Computed values

Formula & Symmetry & Functional & net magnetization [μB per atom] \\
\hline
tetragonal lithium rhodium hydride Li$_{2}$RhH$_{2}$ & I4/mmm & r2SCAN meta-GGA & 0.00 \\